DFT results

We ran DFT-HSE06 on Zn2CdCaSe4 (I-42m) (temperature: 300) and found that its lattice thermal conductivity along the most conductive direction at room temperature from the Boltzmann transport equation with HSE06 is 3.81 W/(m K), its average isotopically pure lattice thermal conductivity at room temperature (BTE, HSE06) is 3.61 W/(m K), its relative weight of the four-phonon channel in the scattering of phonons that carry heat, from HSE06-based Boltzmann transport at room temperature is 14.0 %, its phonon mean free path at 50% cumulative lattice thermal conductivity at room temperature (BTE, HSE06) is 36.8 nm, its BTE-calculated a-axis lattice thermal conductivity κL at room temperature at the HSE06 level is 3.81 W/(m K) and its BTE-calculated LTC along the b axis at room temperature using HSE06 is 3.81 W/(m K).
We ran DFT-HSE06 on GaCdAgTe3 (Cm) and found that its lattice thermal conductivity along the most conductive direction at room temperature from the Boltzmann transport equation with HSE06 is 2.37 W/(m K).
When In2HgS4 (Fd-3m) (temperature: 300) is calculated with DFT-HSE06, the lattice thermal conductivity along the most conductive direction at room temperature from the Boltzmann transport equation with HSE06 is 1.90 W/(m K), the average isotopically pure lattice thermal conductivity at room temperature (BTE, HSE06) is 1.90 W/(m K), the relative weight of the four-phonon channel in the scattering of phonons that carry heat, from HSE06-based Boltzmann transport at room temperature is 10.7 %, the phonon mean free path at 50% cumulative lattice thermal conductivity at room temperature (BTE, HSE06) is 21.7 nm, the BTE-calculated a-axis lattice thermal conductivity κL at room temperature at the HSE06 level is 1.90 W/(m K) and the BTE-calculated LTC along the b axis at room temperature using HSE06 is 1.90 W/(m K).
When zinc-blende BeS (F-43m) (temperature: 300) is calculated with DFT-HSE06, the lattice thermal conductivity along the most conductive direction at room temperature from the Boltzmann transport equation with HSE06 is 168.62 W/(m K), the average isotopically pure lattice thermal conductivity at room temperature (BTE, HSE06) is 183.47 W/(m K), the relative weight of the four-phonon channel in the scattering of phonons that carry heat, from HSE06-based Boltzmann transport at room temperature is 5.5 %, the phonon mean free path at 50% cumulative lattice thermal conductivity at room temperature (BTE, HSE06) is 213.1 nm, the BTE-calculated a-axis lattice thermal conductivity κL at room temperature at the HSE06 level is 168.62 W/(m K) and the BTE-calculated LTC along the b axis at room temperature using HSE06 is 168.62 W/(m K).
When CoAgBa2N2 (Pmmm) (temperature: 300) is calculated with DFT-HSE06 (remark: without scattering by spins), the lattice thermal conductivity along the most conductive direction at room temperature from the Boltzmann transport equation with HSE06 is 13.33 W/(m K), the average isotopically pure lattice thermal conductivity at room temperature (BTE, HSE06) is 7.32 W/(m K), the BTE-calculated a-axis lattice thermal conductivity κL at room temperature at the HSE06 level is 13.33 W/(m K), the BTE-calculated LTC along the b axis at room temperature using HSE06 is 5.99 W/(m K) and the component of the lattice thermal conductivity tensor along c at room temperature (DFT-HSE06, BTE) is 2.58 W/(m K).
We ran DFT-HSE06 on chalcopyrite GaAgSe2 (I-42d) (temperature: 300) and found that its lattice thermal conductivity along the most conductive direction at room temperature from the Boltzmann transport equation with HSE06 is 1.25 W/(m K), its average isotopically pure lattice thermal conductivity at room temperature (BTE, HSE06) is 1.22 W/(m K), its relative weight of the four-phonon channel in the scattering of phonons that carry heat, from HSE06-based Boltzmann transport at room temperature is 26.3 %, its phonon mean free path at 50% cumulative lattice thermal conductivity at room temperature (BTE, HSE06) is 32.3 nm, its BTE-calculated a-axis lattice thermal conductivity κL at room temperature at the HSE06 level is 1.25 W/(m K) and its BTE-calculated LTC along the b axis at room temperature using HSE06 is 1.25 W/(m K). As measured, it has a thermal conductivity of 1.1 W/(m K) (single crystal, in the basal plane).